| compound | space group | system | theory | remark | result | measured |
|---|---|---|---|---|---|---|
| La5GeS4 | I4/m | - | r2SCAN+rVV10 | - | bulk elastic modulus 80 GPa | - |
| K2Sn5Cl12 | C2/m | - | r2SCAN+rVV10 | - | theoretical SOC-corrected minimum direct gap 2.08 eV | - |
| MoNiCu2 | P4mm | - | DFT (r2SCAN) | doubtful: the average over energy may be far from the value at the Fermi level itself, and can even change the other way | average DOS within approximately ±0.2 eV of the Fermi level 0.663 states/eV per atom | - |
| La2Sb | I4/mmm | - | DFT (r2SCAN) | - | average DOS within approximately ±0.2 eV of the Fermi level 1.250 states/eV per atom | - |
| wurtzite SiGe | - | - | PET-MAD-S 1.6 (machine-learned potential) | - | atomic volume 21 Å^3/atom | - |
| Sn3GeSi2 | C2221 | - | SCAN | - | hole eff. mass (directional harmonic avg.) 0.051 mₑ; relative energy vs. I-4m2 ordering -0.462 meV/atom | - |
| CrAu14Al | Amm2 | - | DFT (r2SCAN) | - | electronic density of states N(EF) with SO coupling 0.32 per eV per atom | - |
| Fm-3m CsF(100) on P-3m1 Ba3MgNb2O9(01-11) | - | - | r2SCAN+rVV10 | - | W_sep 1.61 J/m2; minimum atom–atom distance between film and substrate 2.02 Å; interfacial dipole -2.30 eV | - |
| Tl2MnSnCl6 | R-3 | - | r2SCAN+U+rVV10 shifted to the HSE06 gap | - | long-wavelength index of refraction 2.06; optical dielectric constant 4.24; refractive index at 589 nm 2.14; zero-frequency electronic birefringence Δn(0) 0.052; birefringence Δn at 589 nm 0.055; Abbe coefficient 17 | - |
| CaBi2S4 | Cmcm | - | r2SCAN+rVV10 | - | closest Bi–S contact distance 2.71 Å; closest Ca–S contact distance 2.78 Å | - |
| AgCuPO4 | I-4 | - | hybrid DFT (HSE06) | - | theoretical E_gap 2.7 eV | - |
| rutile tin dioxide | - | - | DFT (PBEsol) | - | ΔEf -1.7 eV/atom | formation enthalpy -581 kJ/mol (cassiterite, 298 K) |
| Ti4C2As | Cmcm | - | DFT (r2SCAN) | - | mean Ti Bader volume 9.9 Å^3; mean C Bader volume 13.8 Å^3; mean As Bader volume 22.8 Å^3 | - |
| MgSi9C9 | P3m1 | temperature: 300 | Boltzmann equation in r2SCAN | - | BTE-calculated mean phonon thermal conductivity κph at 300 K using the r²SCAN functional 110.13 W/m·K; lattice thermal conductivity along the least conductive direction at 300 K (BTE, r2SCAN) 51.16 W/m·K; r2SCAN Boltzmann-transport lattice thermal conductivity anisotropy (highest/lowest direction) at 300 K 2.73; mean phonon Γ/ω at 300 K (r2SCAN BTE) 0.23 %; ratio of coherence conductivity κc to total lattice thermal conductivity κL at 300 K (BTE with the r2SCAN functional) 0.21 % | - |
| In0.5Al0.125Ga0.375Sb/indium antimonide heterostructure on InAs0.3125Sb0.6875(001) | - | - | HSE06 with spin–orbit coupling | - | conduction-band offset (second layer minus the first layer) -0.060 eV; valence-band offset (first layer minus the second layer) -0.107 eV; theoretical Eg(first layer) 0.277 eV; theoretical Eg(second layer) 0.111 eV | - |
| LiMg4V3O12 | I-42d | - | DFT (r2SCAN) | - | me* (DOS) 16 mₑ; conduction band effective density of states Nc at 300 K 1.5e+21 cm^-3; energy separation to the next conduction band 0.00 eV; effective mass of holes 14 mₑ; hole density-of-states effective mass 16 mₑ; effective density of states for holes at T = 300 K 1.6e+21 cm^-3 | - |